Computed values

PBE+U run on MnCrNiO4 (Cmcm) (remark: another spin order may be lower) finished: magnetic moment per formula unit = 5.00 μB